Simulation summary

When monoclinic La$_{8}$RhZn$_{2}$ intermetallic in C2/m is calculated with DFT (r2SCAN), the principal EFG component V$_{zz}$ at the Rh site is 2.53 ×10²¹ V/m², the (V$_{xx}$ − V$_{yy}$)/V$_{zz}$ at the Rh site is 0.79, the principal EFG component V$_{zz}$ at the Zn site is -2.67 ×10²¹ V/m², the (V$_{xx}$ − V$_{yy}$)/V$_{zz}$ at the Zn site is 0.30, the magnitude of the Zn quadrupole coupling constant is 7.87 MHz and the max. NQR freq. (Zn) is 2.32 MHz.

We ran r2SCAN with hybrid band edges on amorphous Al0.7Y0.3O1.09N0.27 on GaN (remark: a learned potential made the glass) and found that its valence band discontinuity (barrier for holes) is 0.557 eV.

We ran r2SCAN+rVV10 on Gd2SnI2 in P-3m1 (at 600 K) and found that its κ$_{L}$,a is 2.3 W m⁻¹ K⁻¹, its b-axis lattice thermal conductivity is 2.3 W m⁻¹ K⁻¹ and its lattice thermal conductivity along the c axis is 0.34 W m⁻¹ K⁻¹.

We ran r2SCAN+rVV10 on monoclinic C$_{8}$H$_{8}$Br$_{2}$ in P2$_{1}$/c and found that its shortest C–H bond length is 1.08 angstrom, its first-neighbor distance r(C–C) is 1.39 angstrom and its shortest C–Br bond length is 2.00 angstrom.

When RuBr3 in P63/mcm is calculated with r2SCAN+rVV10, the magnetic moment per atom is 0.07 Bohr magnetons per atom.

We ran DFT (r2SCAN) on tetragonal cobalt palladium phosphide CoPd$_{5}$P in P4/mmm and found that its ε$_{1}$ at 633 nm is -2.8 and its dielectric loss factor ε″ at 633 nm wavelength is 24.

When tetragonal Sc$_{12}$TiIn$_{3}$ intermetallic in P4/mmm is calculated with DFT (r2SCAN), the magnetization is 0.10 T and the spin polarisation at the Fermi level is 73 %.

In the lab, YSe (Fm-3m) shows a superconducting temperature of 4 K (single crystal). When rocksalt YSe in Fm-3m is calculated with isotropic Eliashberg theory in PBEsol, the superconducting transition temperature from isotropic Eliashberg theory is 3.7 K.

When CaSiF6 (phase not stated) is measured, the density is 2.66 g/cm³ (291 K). When CaSiF6 (calcium fluorosilicate) in Fm-3m is calculated with DFT (r2SCAN), the crystal density is 2.485 g/cm3, the average nearest-neighbor distance ⟨d$_{NN}$⟩ is 1.759 angstrom, the unit-cell parameter a is 7.867 angstrom and the ⟨d$_{NN}$⟩ (Si site, 6-fold coordination) is 1.690 angstrom.

When a neutral Rh-on-In antisite in RhPt5In2 in Pbam (32-atom cell, from the pure elements) is calculated with WC (remark: doubtful: it includes the strain energy of another functional's geometry), the E$_{f}$ is 1.54 eV.

When a neutral Mo vacancy (VMo) in rhombohedral Mo$_{3}$S$_{3}$I in R-3 (28-atom host supercell, chemical potentials taken from the elemental phases) is calculated with r2SCAN+SOC (remark: doubtful: it includes the strain energy of another functional's geometry), the E$_{f}$ is 2.27 eV.

When a film of cubic ZrN(100) on cubic InTe(111), lattice match 3 is calculated with r2SCAN+rVV10, the work of separation (WoS) is 1.41 J m⁻², the minimum interfacial distance is 2.96 angstrom and the contact potential difference is -2.94 eV.

When a film of cubic Al(100) on cubic KHgF$_{3}$(100) is calculated with r2SCAN+rVV10, the minimum interfacial distance is 1.70 angstrom and the interface dipole barrier is 0.0841 eV.

We ran DFT (r2SCAN) on monoclinic europium ruthenium oxide Eu$_{5}$Ru$_{2}$O$_{12}$ in C2/m (absolute temperature 300 K) and found that its κ$_{L}$,a is 7.9 W m⁻¹ K⁻¹, its b-axis lattice thermal conductivity is 10 W m⁻¹ K⁻¹ and its lattice thermal conductivity along the c axis is 7.2 W m⁻¹ K⁻¹.

When Sr2LaF8 in Immm is calculated with DFT (r2SCAN), the per-axis rms displacement of Sr atoms from equilibrium at 0 K is 0.041 angstrom, the per-axis rms displacement of La atoms from equilibrium at 0 K is 0.036 angstrom and the per-axis rms displacement of F atoms from equilibrium at 0 K is 0.067 angstrom.

When rhombohedral Sb$_{2}$Te$_{2}$S in R3m (temperature: 300, bands: hse06, carriers: holes, doping: 19) is calculated with AMSET without the carriers' screening of phonons (r2SCAN's bands fitted to HSE06's, with spin-orbit coupling), the thermoelectric power from AMSET for 10¹⁹ holes/cm³ at room temperature is 224 uV/K, the p-type PF_max (AMSET, 300 K) is 10.2 μW/(cm K²), the peak thermoelectric power factor (PF) for holes along the most favorable axis calculated with AMSET at room temperature is 13.2 μW/(cm K²), the best-to-worst-axis S²σ ratio at room temperature from AMSET, at the hole concentration that maximises the best-axis S²σ is 3.3 and the maximum p-type thermoelectric figure of merit at room temperature (assumed κ$_{L}$) is 0.23.

When calcite-type GaBO$_{3}$ is calculated with DFT (r2SCAN), the Fröhlich α (electrons) is 2.05, the binding energy of the electron polaron is 165 meV, the polaronic electron mass is 0.89 m₀ and the ⟨ħω_LO⟩ is 80 meV.

We ran DFT (r2SCAN) on tetragonal YAuGa$_{3}$ intermetallic in I4mm and found that its Fermi-level DOS including spin-orbit effects is 0.18 per eV per atom.

We ran DFT (r2SCAN) on orthorhombic manganese nickel silicide Mn$_{2}$Ni$_{3}$Si$_{3}$ in Cmcm (treated as non-magnetic) and found that its formation energy is -0.27 eV per atom.

When monoclinic KEuP$_{4}$O$_{12}$ in P2$_{1}$/c is calculated with DFT (r2SCAN), the stiffness coefficient c$_{44}$ is 49.1 GPa, the stiffness coefficient c$_{55}$ is 32.1 GPa, the stiffness coefficient c$_{66}$ is 37.6 GPa, the stiffness coefficient c$_{15}$ is -6.4 GPa, the stiffness coefficient c$_{25}$ is -15.3 GPa and the stiffness coefficient c$_{35}$ is -14.3 GPa.

We ran HSE06+SOC on electrons in LaMoN3 in R3c and found that its (PF/τ)_max (300 K) is 26 ×10¹⁰ W/(m K² s), its (PF/τ)_max (600 K) is 65 ×10¹⁰ W/(m K² s) and its (PF/τ)_max (900 K) is 97 ×10¹⁰ W/(m K² s).

When rhombohedral Y$_{3}$Au$_{2}$Al$_{7}$ intermetallic in R-3m is calculated with DFT (r2SCAN), the ⟨V$_{Bader}$⟩(Y) is 16.8 Å^3, the ⟨V$_{Bader}$⟩(Au) is 28.8 Å^3 and the ⟨V$_{Bader}$⟩(Al) is 17.6 Å^3.

We ran r2SCAN+rVV10 shifted to the HSE06 gap on Sr2CdBiAs in Cmc21 and found that its n(0) is 3.28, its ε$_{∞}$ is 10.8, its n at 589 nm is 3.98, its birefringence Δn at long wavelengths is 0.139, its 589 nm birefringence is 0.357 and its direct absorption onset at α = 1 μm⁻¹ is 1.02 eV.

We ran DFT (r2SCAN) on orthorhombic magnesium mercury selenide MgHgSe$_{2}$ in Pmn2$_{1}$ and found that its volume is 27.8 Å³ per atom.

We ran RPA+ on HSE06's orbitals on Mg$_{\mathrm{i}}$ migration in zincblende BAs (doubly positive) (remark: this method missed its lab check) and found that its E$_{m}$ (3D) is 2.10 eV.

We ran DFT (r2SCAN) on a S interstitial (S$_{\mathrm{i}}$) in cubic Co$_{24}$Pt$_{5}$ intermetallic in I-43m and found that its binding energy E$_{b}$ of one inserted S atom is -0.98 eV, its volume change on inserting one S atom is 14.6 Å^3 and its difference in total cell magnetic moment (with minus without one interstitial S atom) is -0.53 Bohr magnetons.

We ran hybrid DFT (HSE06) on rhombohedral calcium silver bromide CaAg$_{4}$Br$_{8}$ in R-3m and found that its calculated energy gap for one spin direction is 4.19 eV.

When trigonal Sc$_{2}$O$_{2}$Se in P-3m1 is calculated with WC, the harmonic mean of the directional hole effective masses is 0.441 m₀.

When monoclinic Sc$_{8}$CoZn$_{2}$ intermetallic in C2/m is calculated with DFT (r2SCAN), the compression modulus is 68 GPa.

We ran rVV10 on tetragonal barium ruthenium arsenide BaRuAs in P4/nmm and found that its compression modulus is 32 GPa.

When orthorhombic copper nickel oxide CuNi$_{3}$O$_{6}$ in Cmmm is calculated with r2SCANh, the calculated energy band gap is 0.00 eV.

We ran rev-vdW-DF2 on monoclinic W$_{4}$SeTe$_{7}$ in Pm (remark: doubtful) and found that its harmonic mean of the directional hole effective masses is 1.451 m₀.